{"formula": "CaScAsO", "sg": "Pmma, No. 51", "xc": "r²SCAN", "V/N [Å³/atom]": 20.6}
{"formula": "GeGa2O4", "sg": "Ama2, No. 40", "case": "+2% isotropic strain within the (010) plane", "xc": "r²SCAN", "V/N [Å³/atom]": 15.0}
{"formula": "Sr2Pd3AgGe4", "sg": "P-4m2, No. 115", "xc": "r²SCAN", "V/N [Å³/atom]": 20.2}
{"formula": "BaZn2Ti2O7", "sg": "Imm2", "xc": "r²SCAN", "V/N [Å³/atom]": 12.6}